Calculated properties

With GGA-PBEsol, we obtain for WCu (P4/nmm, tetragonal) a volume of the unit cell of 55.46 Å³, a number of formula units Z of 2 and a volume per atom of 13.86 Å³.
Calculations on PtInGa (F-43m, cubic) with GGA-PBEsol yield a volume of the conventional unit cell of 234.9 Å³, a number of formula units Z of 4 and a volume per atom of 19.57 Å³.
Calculations on NbWSi2C4 (P3m1) with GGA-PBEsol yield a unit cell volume (Z = 1) of 93.80 Å³ and a volume per atom of 11.72 Å³.
With r2SCAN+rVV10, we obtain for CdAlSbTe (R3m, rhombohedral) a cell volume (hexagonal axes, Z = 3) of 380.5 Å³.
With MACE-MPA-0 (machine-learned potential), we obtain for TiRhNiCu (Pmmm, orthorhombic) a unit cell volume of 52.16 Å³, a number of atoms in the cell of 4 and a volume per atom of 13.04 Å³.
With r²SCAN, we obtain for V3Si (P42/n) a cell volume (Z = 8) of 427.2 Å³.
Calculations on B2 TiPt (Pm-3m, cubic) with TPSS yield a unit cell volume (Z = 1) of 31.50 Å³.
With AM05, we obtain for Ta3VN2 (P3m1, trigonal) a unit cell volume of 74.95 Å³ and a number of atoms in the cell of 6.
Calculations on 4H diamond (C) (P63/mmc) with rev-vdW-DF2 yield a conventional cell volume (8 atoms) of 45.79 Å³.
Calculations on Cd3Zn2Te5 (Cm, monoclinic) with GGA-PBEsol yield a cell volume V of 630.9 Å³ and a number of formula units Z of 2.
Calculations on Ta3NbGa2B2 (Cm, monoclinic) with HISS yield a unit cell volume of 236.1 Å³ and a number of formula units Z of 2.
With GGA-PBEsol, we obtain for Fr2Mn2BrCl5 (Amm2, orthorhombic) (remark: not the ground state) a cell volume V (20 atoms) of 583.6 Å³.
Calculations on KCu4Se3 (P4/mmm, tetragonal) with r²SCAN yield a unit cell volume (Z = 1) of 155.4 Å³.
With PBE+D3(BJ), we obtain for In2SeS (P-6m2, hexagonal) a volume of the conventional unit cell of 222.1 Å³, a number of formula units Z of 2 and a volume per atom of 27.76 Å³.
Calculations on K2CuSbBr6 (Fm-3m, cubic) with r²SCAN yield a cell volume (Z = 4) of 1265 Å³ and a volume per atom of 31.63 Å³.
Calculations on Fe3Ga2Al (Imma, orthorhombic) with r²SCAN yield a unit cell volume (24 atoms) of 309.6 Å³.